Calculated properties

## ZrSiTe<sub>4</sub> in Cmc2<sub>1</sub>, orthorhombic
r²SCAN+rVV10 results
constant-volume heat capacity at 50 K: 60.6 J/(mol K)
constant-volume heat capacity at 100 K: 105.0 J/(mol K)
constant-volume heat capacity at 200 K: 133.8 J/(mol K)
constant-volume heat capacity at 298 K: 142.2 J/(mol K)
constant-volume heat capacity at 600 K: 147.6 J/(mol K)
constant-volume heat capacity at 1000 K: 148.8 J/(mol K)

## TiNi<sub>4</sub>Ge<sub>3</sub> in Im-3m, cubic
PBEsol+DMFT results
Sommerfeld constant: 21.336 mJ/(mol K²)

## TlPtFr in C2/m, monoclinic
r2SCAN results
E<sub>hull</sub>: 30 meV per atom
total density of states (TDOS) at E<sub>F</sub>: 0.48 per eV per atom
unrenormalized Sommerfeld coefficient γ<sub>0</sub>: 3.39 mJ/(mol K²)
mass density: 9.96 g/cm³
ΔH<sub>f</sub> (incl. SOC): -0.159 eV per atom

## HfTa2TiO8 in P2/m, at 7.5 GPa
PBEsol+DMFT results
Sommerfeld constant: 47.99 mJ/(mol K²)

## Zn<sub>4</sub>NiCo<sub>11</sub>C<sub>2</sub> in I4mm, tetragonal
PBEsol+DMFT results
Sommerfeld constant: 188.8 mJ/(mol K²)

## Sn<sub>3</sub>Y<sub>7</sub>C<sub>2</sub> in I4/mmm, tetragonal
r2SCAN results
E<sub>hull</sub>: 0.0 meV per atom
cohesive energy (E<sub>coh</sub>): 5.30 eV per atom
total density of states (TDOS) at E<sub>F</sub>: 0.37 per eV per atom
unrenormalized Sommerfeld coefficient γ<sub>0</sub>: 10.4 mJ/(mol K²)
mass density: 5.55 g/cm³
ΔH<sub>f</sub> (incl. SOC): -0.816 eV per atom

## Pt<sub>3</sub>Ir<sub>2</sub>Rh<sub>4</sub> in C2/m, monoclinic
r2SCAN results
E<sub>hull</sub>: 44 meV per atom
cohesive energy (E<sub>coh</sub>): 5.90 eV per atom
total density of states (TDOS) at E<sub>F</sub>: 1.32 per eV per atom
unrenormalized Sommerfeld coefficient γ<sub>0</sub>: 27.99 mJ/(mol K²)
mass density: 17.77 g/cm³
ΔH<sub>f</sub> (incl. SOC): -0.007 eV per atom

## Zn<sub>3</sub>GdN<sub>16</sub>H<sub>32</sub>SeCl<sub>7</sub> in Pm, monoclinic
a learned potential, harmonic, at constant volume, without any electrons' part, on a structure that the potential relaxed and DFT didn't results
lattice specific heat C<sub>v</sub> at 298 K (harmonic phonons, ML potential): 678 J/(mol K)

## Zr<sub>2</sub>HfScO in P4/mmm, tetragonal
r2SCAN results
E<sub>hull</sub>: 99 meV per atom
cohesive energy (E<sub>coh</sub>): 6.13 eV per atom
total density of states (TDOS) at E<sub>F</sub>: 0.96 per eV per atom
unrenormalized Sommerfeld coefficient γ<sub>0</sub>: 11.35 mJ/(mol K²)
mass density: 7.61 g/cm³
ΔH<sub>f</sub> (incl. SOC): -1.207 eV per atom

## MgCa<sub>2</sub>Sb<sub>2</sub> in Cmc2<sub>1</sub>, orthorhombic
r²SCAN+rVV10 results
constant-volume heat capacity at 50 K: 45.0 J/(mol K)
constant-volume heat capacity at 100 K: 86.5 J/(mol K)
constant-volume heat capacity at 200 K: 112.0 J/(mol K)
constant-volume heat capacity at 298 K: 118.5 J/(mol K)
constant-volume heat capacity at 600 K: 123.0 J/(mol K)
constant-volume heat capacity at 1000 K: 124.0 J/(mol K)

## NiPtCo<sub>2</sub> in I4/mmm, tetragonal
PBEsol+DMFT results
Sommerfeld constant: 70.16 mJ/(mol K²)

## calcium diazenide (CaN<sub>2</sub>) in I4/mmm, tetragonal
PBEsol results
lowest optical phonon frequency at Γ (imaginary shown as negative): 275.6 cm⁻¹
average linear CTE at 300 K: 18.84 ×10⁻⁶ K⁻¹
linear thermal expansion coefficient perpendicular to the c axis at 300 K: 23.87 ×10⁻⁶ K⁻¹
c-axis coefficient of thermal expansion (CTE) at 300 K: 8.788 ×10⁻⁶ K⁻¹
Grüneisen coefficient at a temperature of 300 K: 1.841
C<sub>P</sub>(T = 300 K): 61.74 J/(mol K)

## Al<sub>2</sub>Pt<sub>2</sub>Y in P4/nmm, tetragonal
r2SCAN results
E<sub>hull</sub>: 8 meV per atom
cohesive energy (E<sub>coh</sub>): 5.74 eV per atom
total density of states (TDOS) at E<sub>F</sub>: 0.58 per eV per atom
unrenormalized Sommerfeld coefficient γ<sub>0</sub>: 6.85 mJ/(mol K²)
mass density: 9.74 g/cm³
ΔH<sub>f</sub> (incl. SOC): -1.198 eV per atom

## zirconium disulfide (ZrS<sub>2</sub>) in C2/m, monoclinic
r2SCAN results
lowest optical phonon frequency at Γ (imaginary shown as negative): 70.97 cm⁻¹
average linear CTE at 300 K: 10.21 ×10⁻⁶ K⁻¹
Grüneisen coefficient at a temperature of 300 K: 0.824
C<sub>P</sub>(T = 300 K): 68.58 J/(mol K)
S_298.15: 90.06 J/(mol K)
measured: ZrS2 (P-3m1): linear thermal expansion coefficient 11.7 10⁻⁶/K (300 to 1273 K), heat capacity 68.8 J/(mol K) (298 K), standard entropy 18.7 cal/(mol K) (298 K)

## InHfCu<sub>2</sub> in P6<sub>3</sub>/mmc, hexagonal
r2SCAN results
E<sub>hull</sub>: 0.0 meV per atom
cohesive energy (E<sub>coh</sub>): 4.35 eV per atom
total density of states (TDOS) at E<sub>F</sub>: 0.31 per eV per atom
unrenormalized Sommerfeld coefficient γ<sub>0</sub>: 2.96 mJ/(mol K²)
mass density: 10.64 g/cm³
ΔH<sub>f</sub> (incl. SOC): -0.214 eV per atom

## inverse spinel copper(II) gallate (CuGa2O4) in Imma, orthorhombic
r2SCAN results
phonon entropy S<sub>ph</sub>(50 K): 4.9 J/(mol K)
phonon entropy S<sub>ph</sub>(100 K): 24.5 J/(mol K)
phonon entropy S<sub>ph</sub>(200 K): 76.3 J/(mol K)
phonon entropy S<sub>ph</sub>(298 K): 123.2 J/(mol K)
phonon entropy S<sub>ph</sub>(600 K): 227.5 J/(mol K)
phonon entropy S<sub>ph</sub>(1000 K): 312.9 J/(mol K)
measured: CuGa2O4 (Fd-3m): standard entropy 146.5 J/(mol K) (298 K)